Calculated properties

## YAgSe₂ (space group C2/m)
DFT (LDA) results
cell volume V: 387.8 Å³
number of atoms in the cell: 16

## Ru₃Ge₄ (space group R3̄m)
DFT (r2SCAN) results
cell volume V (hexagonal axes, 21 atoms): 338.3 Å³

## potassium phosphide (K₃P) (space group P6₃/mmc)
PET-OMat-S (machine-learned potential) results
cell volume V: 290.1 Å³
number of atoms in the cell: 8

## rock-salt CsF (space group Fm-3m)
DFT-PBEsol results
cell volume V (8 atoms): 211.2 Å³